Computed values

Within r²SCAN, EuMoH5 (space group P21/m) is found to have an energy above the hull (EAH) of 0.0 meV per atom, an energy of cohesion of 3.11 eV atom⁻¹, a total density of states (TDOS) at E_F of 0.30 per eV per atom, a γ_band of 4.90 mJ/(mol K²) and a D_calc of 6.14 g/cm^3. Within r2SCAN+rVV10, SrPd2Bi (space group R-3m) is found to have an energy above the hull (EAH) of 73 meV per atom, an energy of cohesion of 3.95 eV atom⁻¹, a total density of states (TDOS) at E_F of 0.53 per eV per atom, a γ_band of 5.04 mJ/(mol K²), a D_calc of 8.66 g/cm^3 and a formation enthalpy with spin-orbit coupling of -0.567 eV atom⁻¹. Within PBEsol+DMFT, Ti2PdN (space group R-3m) is found to have a Sommerfeld parameter γ of 6.208 mJ/(mol K²). Within PBEsol+DMFT, Y3NiGa3Si2(10-10) surface (space group P-62m) (film thickness 5.9 Å) is found to have a Sommerfeld parameter γ of 7.011 mJ/(mol K²).